Calculated properties

We ran r2SCAN meta-GGA on Zr₉Au₄C₆ (zirconium gold carbide) [I4/mmm, no. 139] and found that its unit cell volume is 589.4 Å³ and its number of atoms in the cell is 38.
We ran DFT (PBEsol) on Cu5BiO5 [C2/m] and found that its unit cell volume (Z = 2) is 253.8 Å³ and its volume per atom is 11.53 Å³.
When intermetallic GdHg [Pm3̄m, no. 221] is calculated with CHGNet 0.3.0 (machine-learned potential), the unit cell volume is 53.43 Å³ and the number of atoms in the cell is 2.
When intermetallic YAg₂Zn₂ [C2/m, no. 12] is calculated with r2SCAN meta-GGA, the unit cell volume (10 atoms) is 186.6 Å³ and the volume per atom is 18.66 Å³.
When ZrSn₂Se₆ (zirconium tin selenide) [R3̄, no. 148] is calculated with rVV10 (remark: doubtful: it relaxed to a cell whose proportions differ from the given one's by over 8%), the unit cell volume (hexagonal axes) is 728.7 Å³ and the number of atoms in the cell is 27.
We ran revPBE0 on Ca₂MgNBi [P4/mmm, no. 123] and found that its unit cell volume (Z = 1) is 108.3 Å³.
When Ga2SnO3 [Pm] is calculated with r²SCAN+rVV10, the unit cell volume (78 atoms) is 1052 Å³.
We ran HSE06 hybrid DFT on Hf₃GeO₈ [I4̄2m, no. 121] and found that its unit cell volume (Z = 2) is 259.0 Å³.
When intermetallic MoPd₂₅Sn₆ [Pm3̄m, no. 221] is calculated with r2SCAN meta-GGA, the unit cell volume is 503.7 Å³ and the number of atoms in the cell is 32.
We ran r2SCAN meta-GGA on rock-salt ScAs [Fm-3m] and found that its unit cell volume is 164.1 Å³ and its number of formula units Z is 4.
We ran SevenNet-l3i5 (machine-learned potential) on intermetallic HfTaMn₂ [P4/mmm, no. 123] and found that its unit cell volume is 60.91 Å³ and its number of formula units Z is 1.
We ran r²SCAN+rVV10 on Ba₃SbTe [P3m1, no. 156] and found that its unit cell volume (5 atoms) is 251.6 Å³.
We ran r²SCAN+rVV10 on GeSiN₂S [C2, no. 5] and found that its unit cell volume is 875.4 Å³ and its number of formula units Z is 12.
When LaAlO₃ (lanthanum aluminium oxide) [P6₃/mmc, no. 194] is calculated with PET-OMat-S (machine-learned potential), the unit cell volume (Z = 2) is 137.5 Å³.
We ran r²SCAN+rVV10 on BiHf7Si7BO32 [Pmm2] and found that its unit cell volume is 509.3 Å³ and its number of atoms in the cell is 48.
When Ga₄SnSb₂Te [I4̄2m, no. 121] is calculated with MS0, the unit cell volume is 464.5 Å³ and the number of atoms in the cell is 16.
We ran r²SCAN+rVV10 on Ca₃SnTe₄ (calcium tin telluride) [Pm3̄m, no. 221] and found that its unit cell volume is 255.5 Å³ and its number of formula units Z is 1.
When BaSr₃N₄Cl₂ [P1, no. 1] is calculated with r2SCAN meta-GGA, the unit cell volume (10 atoms) is 208.5 Å³ and the volume per atom is 20.85 Å³.
We ran DFT (PBE) on HfZrSi2O8 [I-4m2] and found that its unit cell volume is 267.3 Å³ and its number of formula units Z is 2.
We ran MACE-MPA-0 (machine-learned potential) on Na3AsS4 [P-421c] and found that its unit cell volume is 362.5 Å³ and its number of atoms in the cell is 16.
When ordered HgSe₀.₂Te₀.₈ [Cm, no. 8] is calculated with DFT (PBEsol) (remark: doubtful: it relaxed to a cell whose proportions differ from the given one's by over 8%), the unit cell volume (20 atoms) is 666.8 Å³.
When InMoO₄ (indium molybdenum oxide) [Cmmm, no. 65] is calculated with r²SCAN+U, the unit cell volume (12 atoms) is 144.6 Å³.
When intermetallic NiAu₅Cu₆ [Cmmm, no. 65] is calculated with EAM (force field), the unit cell volume (Z = 2) is 335.6 Å³.
When Pb2GeF6 [P31m] is calculated with r2SCAN meta-GGA, the unit cell volume (Z = 1) is 144.4 Å³.
We ran r2SCAN meta-GGA on Zr₃Pd₄Sb₄ (zirconium palladium antimonide) [I4̄2m, no. 121] and found that its unit cell volume (22 atoms) is 504.2 Å³.
When FeZn3C4 [Immm] is calculated with SevenNet-0 (machine-learned potential) (remark: doubtful: it relaxed to a cell whose proportions differ from the given one's by over 8%), the unit cell volume is 160.7 Å³ and the number of atoms in the cell is 16.
We ran r²SCAN+rVV10 on YInBi2 [P4/mmm] and found that its unit cell volume (Z = 1) is 111.5 Å³.
When Na2CrFeF6 [C2/m] is calculated with DFT (PBE), the unit cell volume (Z = 2) is 249.5 Å³.
When Sn₃Sc₂Se₆ (tin scandium selenide) [P3̄1m, no. 162] is calculated with MACE-MPA-0 (machine-learned potential), the unit cell volume (11 atoms) is 305.1 Å³.
We ran r²SCAN+D3(BJ) on BiBr3 [P6322] and found that its unit cell volume (8 atoms) is 268.4 Å³.
When BaCu₂Se₂ (barium copper selenide) [I4/mmm, no. 139] is calculated with r2SCAN meta-GGA, the unit cell volume is 215.1 Å³ and the number of atoms in the cell is 10.
When intermetallic Fe₂Pd₂Ni₃Pt₃ [P1, no. 1] is calculated with DFT (PBEsol), the unit cell volume is 130.0 Å³ and the number of atoms in the cell is 10.